| Formula | Symmetry | Theory | Hull distance [meV per atom] | Cohesive energy per atom [eV per atom] | Electronic DOS g(EF) [per eV per atom] | Unrenormalised electronic heat capacity coefficient [mJ/(mol K²)] | ρ [g/cc] |
|---|---|---|---|---|---|---|---|
| cubic cesium silver strontium fluoride Cs4Ag3SrF12 | Im-3m | DFT-r2SCAN | 41 | 3.64 | 0.12 | 5.6 | 5.28 |